According to QSGW with the vertex, Ag2Ga2Te3Se (C2) has an Eg (QSGW with vertex corrections) of 1.53 eV and an Eg^dir (QSGW + vertex) of 1.53 eV.